DFT results

- Mn2FeC6N6 (space group P-31m), neutral missing Mn atom, calculated in a cell of 30 atoms: PBEsol mean radial shift ⟨Δr⟩ of the defect's first neighbours (negative if inward) 0.333 Å, largest atomic shift in the host crystal 0.445 Å
- B4PAsSb2 (space group I-42m), neutral As-on-P antisite, 40-atom cell: HSE06 mean radial shift ⟨Δr⟩ of the defect's first neighbours (negative if inward) 0.088 Å, largest atomic shift in the host crystal 0.088 Å
- Pb2Bi2S3Po2 (space group P-3m1), neutral Pb on the S site (next to 3 Bi and 3 Pb), calculated in a cell of 36 atoms: r²SCAN+rVV10 mean radial shift ⟨Δr⟩ of the defect's first neighbours (negative if inward) 0.131 Å, largest atomic shift in the host crystal 0.352 Å
- In7GaP4As4 (space group Pmm2), neutral In on the P site (next to 1 Ga and 3 In), calculated in a cell of 32 atoms: r²SCAN mean radial shift ⟨Δr⟩ of the defect's first neighbours (negative if inward) 0.160 Å, largest atomic shift in the host crystal 0.252 Å
- PbGeP2O8 (space group C2/c), neutral P on the Ge site, calculated in a cell of 48 atoms: r²SCAN mean radial shift ⟨Δr⟩ of the defect's first neighbours (negative if inward) -0.168 Å, largest atomic shift in the host crystal 0.329 Å
- ScTl2BiS4 (space group P2/m), neutral S on the Bi site, calculated in a cell of 32 atoms: r²SCAN mean radial shift ⟨Δr⟩ of the defect's first neighbours (negative if inward) -0.029 Å, largest atomic shift in the host crystal 0.343 Å
- LiYW2O8 (space group P2/c), neutral W-on-Y antisite, 48-atom cell: r²SCAN mean radial shift ⟨Δr⟩ of the defect's first neighbours (negative if inward) -0.170 Å, largest atomic shift in the host crystal 0.258 Å
- RhPd3 (space group Pm-3m), neutral missing Pd atom, calculated in a cell of 32 atoms: r²SCAN mean radial shift ⟨Δr⟩ of the defect's first neighbours (negative if inward) -0.051 Å, largest atomic shift in the host crystal 0.083 Å